Computed values

| Crystal | Space group | Theory | Result |
|---|---|---|---|
| perovskite lanthanum lutetium oxide | - | DFT (r2SCAN) | mean onsite force constant of the lanthanum atoms 181 N/m; mean onsite force constant of the lutetium atoms 259 N/m; mean onsite force constant of the oxygen atoms 145 N/m |
| S3VY | Pnma | DFT (r2SCAN) | mean onsite force constant of the yttrium atoms 115 N/m; mean onsite force constant of the vanadium atoms 136 N/m; mean onsite force constant of the sulfur atoms 124 N/m |
| C8H4O4Sn | C2 | r2SCAN+rVV10 | mean onsite force constant of the tin atoms 136 N/m; mean onsite force constant of the hydrogen atoms 229 N/m; mean onsite force constant of the carbon atoms 798 N/m; mean onsite force constant of the oxygen atoms 401 N/m |
| Ba2ZnSe2F2 | P-4m2 | DFT (r2SCAN) | mean onsite force constant of the barium atoms 99 N/m; mean onsite force constant of the zinc atoms 74 N/m; mean onsite force constant of the selenium atoms 80 N/m; mean onsite force constant of the fluorine atoms 63 N/m |
| Eu2FeH6 | Fm-3m | DFT (r2SCAN) | mean onsite force constant of the europium atoms 86 N/m; mean onsite force constant of the iron atoms 383 N/m; mean onsite force constant of the hydrogen atoms 75 N/m |
| SrPdZn | Pnma | DFT (r2SCAN) | mean onsite force constant of the strontium atoms 69 N/m; mean onsite force constant of the palladium atoms 52 N/m; mean onsite force constant of the zinc atoms 59 N/m |
| CaIr(BO3)2 | R-3 | DFT (r2SCAN) | mean onsite force constant of the calcium atoms 125 N/m; mean onsite force constant of the iridium atoms 671 N/m; mean onsite force constant of the boron atoms 572 N/m; mean onsite force constant of the oxygen atoms 333 N/m |
| MgHgTe2 | I-42d | r2SCAN+rVV10 | mean onsite force constant of the magnesium atoms 80 N/m; mean onsite force constant of the mercury atoms 62 N/m; mean onsite force constant of the tellurium atoms 99 N/m |